First-principles data

compound  space group  method  resistivity at 600 K by DMFT [μΩ cm]
FeCoP  Pnma  r2SCAN+DMFT at 600 K with a fixed double counting, paramagnetic, with an assumed rate for phonons  197
ZrFe3Si2  C2/m  r2SCAN+DMFT at 600 K with a fixed double counting, paramagnetic, with an assumed rate for phonons  158